| formula | space group | method | remark | result |
|---|---|---|---|---|
| K2NaErBr6 | P21/c | HSE06 | 4f levels left out | computed band gap 5.94 eV |
| K3Tl2PaSe6 | C2/m | r²SCAN+rVV10 | - | interband ε2 (3 eV) 2.9; interband ε2 (5 eV) 9.3 |
| tetragonal Zn2Ag2Ba | #139 | r2SCAN | - | volume 23.1 Å³/atom |
| tetragonal HgNaCsTe2 | #119 | TASK | - | mean electron effective mass 0.22 m_e |